Formula; Space group; Case; Functional; Maximum distance from Ga to its first-shell neighbors [angstrom]; Volume strain ε_V [%]
GaAlP2; C2/m; at 2 GPa; r²SCAN; 2.491; -2.337